First-principles data

At the HSE06 + SOC level, p-type conduction in Sn2ZnO5 in Cmcm shows a maximum power factor per unit relaxation time (PF/τ) at 600 K of 54 ×10¹⁰ W/(m K² s) and a maximum power factor per unit relaxation time (PF/τ) at 900 K of 69 ×10¹⁰ W/(m K² s).

At the HSE06 + SOC level, holes in Ba3SrO4 in Pm-3m shows a maximum power factor per unit relaxation time (PF/τ) at 300 K of 26 ×10¹⁰ W/(m K² s), a maximum power factor per unit relaxation time (PF/τ) at 600 K of 65 ×10¹⁰ W/(m K² s) and a maximum power factor per unit relaxation time (PF/τ) at 900 K of 100 ×10¹⁰ W/(m K² s).

At the HSE06 + SOC level, p-type conduction in PtMgLa2O6 in R-3 shows a maximum power factor per unit relaxation time (PF/τ) at 300 K of 14 ×10¹⁰ W/(m K² s), a maximum power factor per unit relaxation time (PF/τ) at 600 K of 19 ×10¹⁰ W/(m K² s) and a maximum power factor per unit relaxation time (PF/τ) at 900 K of 17 ×10¹⁰ W/(m K² s).

At the HSE06 + SOC level, p-type conduction in Ga3Nb in I4/mmm shows a maximum power factor per unit relaxation time (PF/τ) at 300 K of 3.4 ×10¹⁰ W/(m K² s), a maximum power factor per unit relaxation time (PF/τ) at 600 K of 6.5 ×10¹⁰ W/(m K² s) and a maximum power factor per unit relaxation time (PF/τ) at 900 K of 9.1 ×10¹⁰ W/(m K² s).

At the HSE06 + SOC level, holes in C4H5LiO6 in P21 (remark: The holes are so heavy that they may hop rather than move in bands, which the calculation assumes) shows a maximum power factor per unit relaxation time (PF/τ) at 300 K of 19 ×10¹⁰ W/(m K² s), a maximum power factor per unit relaxation time (PF/τ) at 600 K of 19 ×10¹⁰ W/(m K² s) and a maximum power factor per unit relaxation time (PF/τ) at 900 K of 16 ×10¹⁰ W/(m K² s).

According to r2SCAN + SOC, p-type conduction in CaSr2As2 in Ibam has a max. power factor/τ (Seebeck magnitude ≥ 100 μV/K, T = 300 K) of 5.8 ×10¹⁰ W/(m K² s).

According to r2SCAN + SOC, n-type carriers in thallium(III) phosphate in Cmcm has a maximum power factor per unit relaxation time (PF/τ) at 300 K of 2.4 ×10¹⁰ W/(m K² s), a maximum power factor per unit relaxation time (PF/τ) at 600 K of 6.6 ×10¹⁰ W/(m K² s) and a maximum power factor per unit relaxation time (PF/τ) at 900 K of 12 ×10¹⁰ W/(m K² s).

At the r2SCAN + SOC level, electrons in AgCuAl2Te4 in I-42m (remark: The undoped crystal's own electrons and holes change the coefficient by 10 μV/K or more up to 10¹⁸ per cm³ at 900 K, and the second set's often at heavier doping and lower temperature too. Those values hang on the gap, and on giving electrons and holes the same relaxation time. r2SCAN usually makes a gap too narrow. HSE06 gives these bands a gap of 1.30 eV) shows a maximum power factor per unit relaxation time (PF/τ) at 300 K of 8.8 ×10¹⁰ W/(m K² s), a maximum power factor per unit relaxation time (PF/τ) at 600 K of 30 ×10¹⁰ W/(m K² s) and a maximum power factor per unit relaxation time (PF/τ) at 900 K of 56 ×10¹⁰ W/(m K² s).

At the HSE06 + SOC level, n-type carriers in AlGaInSb3 in Imm2 shows a maximum power factor per unit relaxation time (PF/τ) at 300 K of 14 ×10¹⁰ W/(m K² s), a maximum power factor per unit relaxation time (PF/τ) at 600 K of 34 ×10¹⁰ W/(m K² s) and a maximum power factor per unit relaxation time (PF/τ) at 900 K of 58 ×10¹⁰ W/(m K² s).

At the r2SCAN + SOC level, n-type carriers in monoclinic praseodymium niobate shows a maximum power factor per unit relaxation time (PF/τ) at 300 K of 16 ×10¹⁰ W/(m K² s), a maximum power factor per unit relaxation time (PF/τ) at 600 K of 36 ×10¹⁰ W/(m K² s) and a maximum power factor per unit relaxation time (PF/τ) at 900 K of 44 ×10¹⁰ W/(m K² s).

According to HSE06 + SOC, p-type conduction in beta-sodium hydrogen sulfate (remark: The holes are so heavy that they may hop rather than move in bands, which the calculation assumes) has a maximum power factor per unit relaxation time (PF/τ) at 300 K of 6.4 ×10¹⁰ W/(m K² s), a maximum power factor per unit relaxation time (PF/τ) at 600 K of 4.7 ×10¹⁰ W/(m K² s) and a maximum power factor per unit relaxation time (PF/τ) at 900 K of 3.6 ×10¹⁰ W/(m K² s).

According to r2SCAN + SOC, p-type conduction in Be2Si2AsP3 in C2 has a maximum power factor per unit relaxation time (PF/τ) at 300 K of 15 ×10¹⁰ W/(m K² s), a maximum power factor per unit relaxation time (PF/τ) at 600 K of 46 ×10¹⁰ W/(m K² s) and a maximum power factor per unit relaxation time (PF/τ) at 900 K of 83 ×10¹⁰ W/(m K² s).

According to HSE06 + SOC, n-type carriers in LaP7 in P21/c has a maximum power factor per unit relaxation time (PF/τ) at 300 K of 8.2 ×10¹⁰ W/(m K² s), a maximum power factor per unit relaxation time (PF/τ) at 600 K of 20 ×10¹⁰ W/(m K² s) and a maximum power factor per unit relaxation time (PF/τ) at 900 K of 30 ×10¹⁰ W/(m K² s).

According to HSE06 + SOC, p-type conduction in MgAg2SiSe3S in Cm has a maximum power factor per unit relaxation time (PF/τ) at 300 K of 13 ×10¹⁰ W/(m K² s), a maximum power factor per unit relaxation time (PF/τ) at 600 K of 29 ×10¹⁰ W/(m K² s) and a maximum power factor per unit relaxation time (PF/τ) at 900 K of 39 ×10¹⁰ W/(m K² s).

At the HSE06 + SOC level, p-type conduction in Ti3PtS8 in R-3m shows a maximum power factor per unit relaxation time (PF/τ) at 300 K of 9.7 ×10¹⁰ W/(m K² s), a maximum power factor per unit relaxation time (PF/τ) at 600 K of 27 ×10¹⁰ W/(m K² s) and a maximum power factor per unit relaxation time (PF/τ) at 900 K of 45 ×10¹⁰ W/(m K² s).

At the r2SCAN + SOC level, p-type conduction in Ti4Ca3SrO12 in Pm shows a maximum power factor per unit relaxation time (PF/τ) at 300 K of 22 ×10¹⁰ W/(m K² s), a maximum power factor per unit relaxation time (PF/τ) at 600 K of 43 ×10¹⁰ W/(m K² s) and a maximum power factor per unit relaxation time (PF/τ) at 900 K of 51 ×10¹⁰ W/(m K² s).

According to r2SCAN + SOC, n-type carriers in monoclinic germanium arsenide (remark: The undoped crystal's own electrons and holes change the coefficient by 10 μV/K or more up to 10¹⁹ per cm³ at 900 K, and the second set's often at heavier doping and lower temperature too. Those values hang on the gap, and on giving electrons and holes the same relaxation time. r2SCAN usually makes a gap too narrow. HSE06 gives these bands a gap of 0.93 eV) has a maximum power factor per unit relaxation time (PF/τ) at 300 K of 19 ×10¹⁰ W/(m K² s), a maximum power factor per unit relaxation time (PF/τ) at 600 K of 55 ×10¹⁰ W/(m K² s) and a maximum power factor per unit relaxation time (PF/τ) at 900 K of 98 ×10¹⁰ W/(m K² s).

According to r2SCAN + SOC, n-type carriers in cubic rubidium magnesium fluoride has a maximum power factor per unit relaxation time (PF/τ) at 300 K of 2.9 ×10¹⁰ W/(m K² s), a maximum power factor per unit relaxation time (PF/τ) at 600 K of 8.1 ×10¹⁰ W/(m K² s) and a maximum power factor per unit relaxation time (PF/τ) at 900 K of 15 ×10¹⁰ W/(m K² s).

At the r2SCAN + SOC level, n-type carriers in barytocalcite barium calcium carbonate shows a maximum power factor per unit relaxation time (PF/τ) at 300 K of 9.6 ×10¹⁰ W/(m K² s), a maximum power factor per unit relaxation time (PF/τ) at 600 K of 20 ×10¹⁰ W/(m K² s) and a maximum power factor per unit relaxation time (PF/τ) at 900 K of 26 ×10¹⁰ W/(m K² s).

At the r2SCAN + SOC level, n-type carriers in Al3Mo in C2/m (remark: The undoped crystal's own electrons and holes change the coefficient by 10 μV/K or more up to 10¹⁹ per cm³ at 300 K, up to 10²⁰ at 600 K and up to 10²⁰ at 900 K, and the second set's often at heavier doping and lower temperature too. Those values hang on the overlap, and on giving electrons and holes the same relaxation time. HSE06 gives these bands a gap of 0.09 eV) shows a maximum power factor per unit relaxation time (PF/τ) at 300 K of 10 ×10¹⁰ W/(m K² s), a maximum power factor per unit relaxation time (PF/τ) at 600 K of 28 ×10¹⁰ W/(m K² s) and a maximum power factor per unit relaxation time (PF/τ) at 900 K of 43 ×10¹⁰ W/(m K² s).

At the HSE06 + SOC level, p-type conduction in PtLa2O4 in Cmce shows a maximum power factor per unit relaxation time (PF/τ) at 300 K of 20 ×10¹⁰ W/(m K² s), a maximum power factor per unit relaxation time (PF/τ) at 600 K of 45 ×10¹⁰ W/(m K² s) and a maximum power factor per unit relaxation time (PF/τ) at 900 K of 57 ×10¹⁰ W/(m K² s).

According to HSE06 + SOC, n-type carriers in Bi4RuI2 in I4/m has a maximum power factor per unit relaxation time (PF/τ) at 300 K of 9.2 ×10¹⁰ W/(m K² s), a maximum power factor per unit relaxation time (PF/τ) at 600 K of 21 ×10¹⁰ W/(m K² s) and a maximum power factor per unit relaxation time (PF/τ) at 900 K of 30 ×10¹⁰ W/(m K² s).

At the r2SCAN + SOC level, n-type carriers in SnZn2SiP4 in I-4 shows a maximum power factor per unit relaxation time (PF/τ) at 300 K of 13 ×10¹⁰ W/(m K² s), a maximum power factor per unit relaxation time (PF/τ) at 600 K of 42 ×10¹⁰ W/(m K² s) and a maximum power factor per unit relaxation time (PF/τ) at 900 K of 76 ×10¹⁰ W/(m K² s).

At the r2SCAN + SOC level, p-type conduction in HgCu2GeSe3S in Cm (remark: The undoped crystal's own electrons and holes change the coefficient by 10 μV/K or more up to 10¹⁹ per cm³ at 300 K, up to 10²⁰ at 600 K and up to 10²⁰ at 900 K, and the second set's often at heavier doping and lower temperature too. Those values, of which some even have their sign reversed, hang on the gap, and on giving electrons and holes the same relaxation time. r2SCAN usually makes a gap too narrow. HSE06 gives these bands a gap of 0.58 eV) shows a maximum power factor per unit relaxation time (PF/τ) at 300 K of 13 ×10¹⁰ W/(m K² s), a maximum power factor per unit relaxation time (PF/τ) at 600 K of 40 ×10¹⁰ W/(m K² s) and a maximum power factor per unit relaxation time (PF/τ) at 900 K of 66 ×10¹⁰ W/(m K² s).

At the HSE06 hybrid DFT level, holes in Cs2NaTbCl6 in Fm-3m shows a maximum power factor per unit relaxation time (PF/τ) at 300 K of 28 ×10¹⁰ W/(m K² s), a maximum power factor per unit relaxation time (PF/τ) at 600 K of 45 ×10¹⁰ W/(m K² s) and a maximum power factor per unit relaxation time (PF/τ) at 900 K of 52 ×10¹⁰ W/(m K² s).

According to r2SCAN + SOC, n-type carriers in BeNaAs in P63/mmc has a maximum power factor per unit relaxation time (PF/τ) at 600 K of 82 ×10¹⁰ W/(m K² s) and a maximum power factor per unit relaxation time (PF/τ) at 900 K of 130 ×10¹⁰ W/(m K² s).